* tetragonal Ba2RuPbS6 [P4/mmm, tetragonal], at 1 GPa: DFT (PBEsol) calculated electronic band gap 0.00 eV
* Hg6GeTe4S4 [F-43m]: HSE06 hybrid DFT calculated electronic band gap 0.43 eV
* orthorhombic HfTaTi2N4 [Cmmm, orthorhombic]: TM calculated electronic band gap 0.00 eV
* Ag2CdSnTe4 [I-42m]: GW (G0W0@HSE06) calculated electronic band gap 0.79 eV
* monoclinic ZnScAlSe2Te2 [C2, monoclinic]: HSE06 hybrid DFT calculated electronic band gap 1.58 eV
* Au7Ni2 [P-31m], -1.5% uniaxial strain along [1-100], other dimensions held: HSE06 hybrid DFT calculated electronic band gap 0.00 eV
* monoclinic Sc6AuGa3 [P2_1/m, monoclinic]: r2SCAN meta-GGA calculated electronic band gap 0.00 eV
* TlK4CuO2S [P4/mmm]: evGW0@r²SCAN calculated electronic band gap 2.44 eV